Q: What does DFT-PBEsol give for LiOsBe₃Si (space group R3m, No. 160)?
A: The unit cell volume (hexagonal axes) is 178.6 Å³ and the number of atoms in the cell is 18.

Task: estimate the WC result for BaHfN₂ (space group P4/nmm, No. 129).
Answer: unit cell volume 141.4 Å³ and number of formula units Z 2

Q: What does PBE+D3 give for CuSnO₂ (space group P4mm, No. 99)?
A: The unit cell volume is 63.13 Å³, the number of formula units Z is 1 and the volume per atom is 15.78 Å³.

Task: estimate the PET-MAD-S 1.6+D3(BJ) (machine-learned potential) result for Be2Br3I (space group Cm).
Answer: unit cell volume 346.2 Å³ and number of atoms in the cell 12

Task: estimate the MACE-MPA-0+D3(BJ) (machine-learned potential) result for Y2InN3 (space group Immm).
Answer: unit cell volume 166.2 Å³ and number of atoms in the cell 12

Q: What does DFT-PBEsol give for SrCaP₄ (space group C2, No. 5)?
A: The unit cell volume is 254.3 Å³ and the number of formula units Z is 2.

Task: estimate the r2SCAN+rVV10 result for LiFeF4 (space group I41md).
Answer: unit cell volume 253.0 Å³ and number of formula units Z 4

Q: What does DFT-r2SCAN give for BaCa₂Zn₂ (space group Cmmm, No. 65)?
A: The unit cell volume (Z = 2) is 335.7 Å³.

Task: estimate the DFT-r2SCAN result for La₂Ni₂Zn (space group Immm, No. 71).
Answer: unit cell volume 203.4 Å³ and number of atoms in the cell 10

Q: What does DFT-r2SCAN give for Mg₁₁Pd₄In₉ (space group Cmmm, No. 65)?
A: The unit cell volume (Z = 2) is 980.2 Å³.

Task: estimate the PBE+D3(BJ) result for V₃WS₄Se₄ (space group P6̄m2, No. 187).
Answer: unit cell volume (12 atoms) 217.1 Å³ and volume per atom 18.09 Å³

Q: What does DFT-r2SCAN give for Ag₂ZnSnS₄ (AZTS) (space group P4̄2c, No. 112)?
A: The unit cell volume (Z = 2) is 366.8 Å³.

Q: What does PET-MAD-S 1.6 (machine-learned potential) give for MgCd₂S₂Se (space group I4̄m2, No. 119)?
A: The unit cell volume (Z = 2) is 305.9 Å³ and the volume per atom is 25.49 Å³.

Q: What does DFT-PBEsol give for Ge₅Si₃ (space group Pmm2, No. 25)?
A: The unit cell volume (8 atoms) is 172.9 Å³.

Task: estimate the PET-OMat-S (machine-learned potential) result for VAu₂ (space group Immm, No. 71) (remark: not the ground state; doubtful: it relaxed to a cell whose proportions differ from the given one's by over 8%).
Answer: unit cell volume 100.5 Å³, number of formula units Z 2 and volume per atom 16.75 Å³

Q: What does r2SCAN+rVV10 give for AgAuSe (space group Fddd, No. 70)?
A: The unit cell volume (Z = 16) is 1079 Å³.